Q: What does r2SCAN meta-GGA give for CaTi4Rh5 [P4/mmm]?
A: The Ti 3d electron count per atom (filled states) is 2.7, the Ti 3d-band center vs. E$_F$ (occupied states) is -2.93 eV, the Rh 4d electron count per atom (filled states) is 8.4 and the Rh 4d-band center vs. E$_F$ (occupied states) is -3.31 eV.

Q: What does derived from AMSET without the carriers' screening of phonons (r2SCAN's bands fitted to HSE06's, with spin-orbit coupling), and from the phonons' Boltzmann equation (r2SCAN+rVV10) give for Al$_2$GeTe [I$\bar{4}$2d, #122]?
A: The peak p-type ZT at 900 K with the lattice thermal conductivity scaled from 300 K is 0.413.

Q: What does r2SCAN meta-GGA give for TaNiSi [F$\bar{4}$3m, #216] (+2% biaxial strain in the (001) plane, other dimensions held) (remark: doubtful)?
A: The basal-plane resistivity due to electron-phonon scattering at room temperature is 76.09 μΩ cm, the phonon-induced electrical resistivity in the c direction at room temperature is 72.41 μΩ cm, the EPC constant λ is 1.147 and the electron mean free path (EMFP) at room temperature is 1.437 nm.

Task: estimate the r2SCAN meta-GGA result for Pd5Pt4Al4 [I4/m].
Answer: intensity reflection coefficient at 450 nm 52 %, intensity reflection coefficient at 550 nm 58 %, intensity reflection coefficient at 633 nm 62 % and intensity reflection coefficient at 650 nm 62 %

Task: estimate the SevenNet-l3i5 (machine-learned potential) result for BaNiPdP$_4$ [I$\bar{4}$m2, #119] (-0.5% uniaxial strain along [100]).
Answer: mean atomic volume 18.7 Å³ per atom

Q: What does r2SCAN shifted to the HSE06 gap give for Na2ZnPtO4 [P2/m]?
A: The lowest photon energy with direct absorption coefficient α$_{dir}$ ≥ 1 μm⁻¹ is 3.33 eV, the calculated onset energy in excess of the band gap E$_g$ is 0.72 eV, the lowest photon energy with direct absorption coefficient α$_{dir}$ ≥ 10 μm⁻¹ is 4.48 eV, the coefficient of direct absorption for 589 nm light is 0.00 per μm and the ideal solar cell efficiency for a 0.5 μm thick absorber with direct absorption only is 1.4 %.

Task: estimate the r2SCAN+U+rVV10 result for KBiNiBr$_6$ [P312, #149].
Answer: minimum Ni–Br interatomic distance 2.58 Å, minimum Bi–Br interatomic distance 2.86 Å and minimum K–Br interatomic distance 3.22 Å

Task: estimate the r2SCAN meta-GGA result for Zr$_2$Mn$_2$C$_3$ [C2/m, #12].
Answer: elastic stiffness constant C$_{44}$ 124 GPa, elastic stiffness constant C$_{55}$ 92.5 GPa, elastic stiffness constant C$_{66}$ 166 GPa, elastic stiffness constant C$_{15}$ 11.7 GPa, elastic stiffness constant C$_{25}$ -19.0 GPa and elastic stiffness constant C$_{35}$ -10.1 GPa

Task: estimate the r2SCAN meta-GGA result for CaIn$_2$F$_6$ [C2/c, #15].
Answer: CBM effective mass 1.60 m_0

Task: estimate the r2SCAN meta-GGA result for Ba$_3$Pd$_2$In$_4$ [C2/m, #12].
Answer: density ρ 6.50 g/cm3

Q: What does HSE06 hybrid DFT give for CsKSeO$_3$ [P$\bar{3}$m1, #164]?
A: The calculated bandgap is 5.59 eV.

Q: What does r2SCAN meta-GGA give for Sc$_5$Mg$_2$Ir$_2$Au [P4/mbm, #127]?
A: The volume-specific absorption cross-section σ$_{abs}$/V of a small sphere in H₂O (400–700 nm) is 20 μm²/μm³ and the volume-specific absorption cross-section σ$_{abs}$/V of a small sphere in H₂O (700–1350 nm) is 5.0 μm²/μm³.